Computed values

- Cd1 Na2 S1 Te1 (P3m1, #156), at 300 K: r2SCAN+rVV10 median phonon mean free path for heat conduction 13 nm, median group velocity v_g of the heat carriers 1.7 km/s, median τ_ph (heat carriers) 7.3 ps
- HfTeSe (C2/m), at 300 K: r2SCAN+rVV10 median phonon mean free path for heat conduction 58 nm, median group velocity v_g of the heat carriers 1.8 km/s, median τ_ph (heat carriers) 23 ps